DFT results

crystal  symmetry  system  theory  result
Ca-Ag-Al compound Ca2Ag5Al5  Pmmm  -  DFT (r2SCAN)  energy above hull 1 meV/atom; cohesive energy 3.33 eV/atom; states at Fermi level 0.33 per eV per atom; unenhanced Sommerfeld coefficient 9.4 mJ/(mol K²); density 5.39 g/cm³
Yb-Pt-In compound YbPtIn  P-62m  -  DFT (r2SCAN)  energy above hull 0.0 meV/atom; cohesive energy 4.40 eV/atom; states at Fermi level 0.88 per eV per atom; unenhanced Sommerfeld coefficient 6.21 mJ/(mol K²); density 12.36 g/cm³; formation energy with spin-orbit coupling -1.032 eV/atom
Ti-Pt-In compound Ti2Pt2In  P4/mbm  (100) facet, 7.4 Å slab  PBEsol+DMFT  electronic heat capacity coefficient γ 9.950 mJ/(mol K²)
WB4  P63/mmc  -  DFT (r2SCAN)  energy above hull 8 meV/atom; cohesive energy 6.79 eV/atom; states at Fermi level 0.09 per eV per atom; unenhanced Sommerfeld coefficient 1.05 mJ/(mol K²); density 9.13 g/cm³; formation energy with spin-orbit coupling -0.231 eV/atom
strontium vanadium oxide SrV2O5  Pmmn  -  harmonic phonons (r²SCAN+U, with PBEsol+U's Born charges)  vibrational entropy at 298 K by r2SCAN+U 150.4 J/(mol K); harmonic heat capacity at 298 K by r2SCAN+U 148.8 J/(mol K); lowest phonon among the waves that double the cell (negative if imaginary) by r2SCAN+U 32 cm⁻¹; ratio of the lowest phonon gap's upper edge to its lower (1 if there is no gap) by r2SCAN+U 1.09; highest phonon at Γ without the LO shift by r2SCAN+U 946 cm⁻¹; most imaginary phonon (negative, or 0 if there is none) by r2SCAN+U 0 cm⁻¹
calcium titanium nitride Ca4TiN4  P-1  -  DFT (r2SCAN)  vibrational entropy (50 K) 7.2 J/(mol K); vibrational entropy (100 K) 37.8 J/(mol K); vibrational entropy (200 K) 114.3 J/(mol K); vibrational entropy (298 K) 180.0 J/(mol K); vibrational entropy (600 K) 319.5 J/(mol K); vibrational entropy (1000 K) 429.3 J/(mol K)
WMo3Te4S4  P-6m2  -  r²SCAN+rVV10  vibrational entropy (50 K) 30 J/(mol K); vibrational entropy (100 K) 103 J/(mol K); vibrational entropy (200 K) 241 J/(mol K); vibrational entropy (298 K) 343 J/(mol K); vibrational entropy (600 K) 541 J/(mol K); vibrational entropy (1000 K) 692 J/(mol K)
Cu-Ag compound Cu7Ag  Cmmm  -  DFT (r2SCAN)  energy above hull 57 meV/atom; cohesive energy 3.71 eV/atom; states at Fermi level 0.28 per eV per atom; unenhanced Sommerfeld coefficient 5.36 mJ/(mol K²); density 9.41 g/cm³
strontium zinc indium germanide Sr2Zn3InGe4  P-4m2  -  DFT (r2SCAN)  energy above hull 36 meV/atom; cohesive energy 2.98 eV/atom; states at Fermi level 0.17 per eV per atom; unenhanced Sommerfeld coefficient 4.1 mJ/(mol K²); density 5.98 g/cm³
Ti-Mn-Rh compound TiMn2Rh3  P4/mmm  -  DFT (r2SCAN)  energy above hull 26 meV/atom; cohesive energy 5.23 eV/atom; states at Fermi level 0.37 per eV per atom; unenhanced Sommerfeld coefficient 5.16 mJ/(mol K²); density 9.01 g/cm³
Rh-Pt compound Rh4Pt  Immm  -  DFT (r2SCAN)  energy above hull 7 meV/atom; cohesive energy 5.50 eV/atom; states at Fermi level 1.36 per eV per atom; unenhanced Sommerfeld coefficient 16.00 mJ/(mol K²); density 14.36 g/cm³; formation energy with spin-orbit coupling -0.016 eV/atom
Ti3Ni4Zn  R-3m  -  DFT (r2SCAN)  energy above hull 30 meV/atom; cohesive energy 4.65 eV/atom; states at Fermi level 0.81 per eV per atom; unenhanced Sommerfeld coefficient 15.36 mJ/(mol K²); density 7.13 g/cm³
Ca-Zn-Ga-Al compound Ca2ZnGa3Al4  P-4m2  -  DFT (r2SCAN)  energy above hull 44 meV/atom; cohesive energy 3.22 eV/atom; states at Fermi level 0.21 per eV per atom; unenhanced Sommerfeld coefficient 4.9 mJ/(mol K²); density 3.90 g/cm³
Sr-Ni compound Sr8Ni  Fm-3m  -  DFT (r2SCAN)  energy above hull 12 meV/atom; cohesive energy 2.11 eV/atom; states at Fermi level 0.63 per eV per atom; unenhanced Sommerfeld coefficient 13.41 mJ/(mol K²); density 2.80 g/cm³
Y-Hf-Ni-Al compound YHfNi2Al4  Amm2  -  DFT (r2SCAN)  energy above hull 29 meV/atom; cohesive energy 4.91 eV/atom; states at Fermi level 0.26 per eV per atom; unenhanced Sommerfeld coefficient 4.88 mJ/(mol K²); density 6.26 g/cm³; formation energy with spin-orbit coupling -0.637 eV/atom
CsErSiS4  P2_12_12_1  -  r²SCAN+rVV10  isochoric heat capacity (50 K) 51.8 J/(mol K); isochoric heat capacity (100 K) 95.9 J/(mol K); isochoric heat capacity (200 K) 137.2 J/(mol K); isochoric heat capacity (298 K) 154.0 J/(mol K); isochoric heat capacity (600 K) 168.7 J/(mol K); isochoric heat capacity (1000 K) 172.2 J/(mol K)